Computed values

Compound; Symmetry; System; Theory; Remark; Result
triclinic KAm2Cl8; P-1; -; r2SCAN+rVV10; -; calculated Eg^SOC 0.00 eV
tetragonal MgTa4Pt5; P4/mmm; -; r2SCAN; -; volume 16.0 A^3/atom
cubic Ca6YSe8; Fm-3m; -; MS1; -; electronic DOS in a window of about ±0.4 eV centered on the Fermi energy 0.403 states/eV per atom
orthorhombic CaSc2O4(001)/rhombohedral YOF(0001) heterostructure; -; -; r2SCAN+rVV10 with HSE06 band edges; -; "ΔEv (film relative to the substrate) 1.02 eV; ΔEc (film relative to the substrate) -0.45 eV"
monoclinic Rb2ThSe3; C2/m; -; r2SCAN+rVV10; -; "main component Vzz of the EFG tensor at Th 2.54 ×10²¹ V/m²; EFG asymmetry (Th) 0.60; magnitude of the Th quadrupole coupling constant 191 MHz; highest pure quadrupole resonance frequency of thorium 54.0 MHz"
TbZnPO; R-3m; -; HSE06; 4f levels left out; calculated electronic band gap 2.03 eV
ScRu3B2; P6/mmm; on the lattice of LuRu3B2; LDA; -; electronic DOS in a window of about ±0.2 eV centered on the Fermi energy 0.634 states/eV per atom
film of t-HfO2(001) on SiO2(001) [P41212]; -; -; r2SCAN+rVV10; -; "shortest interatomic distance across the interface 1.64 Å; dipole-induced potential shift at the interface -1.35 eV"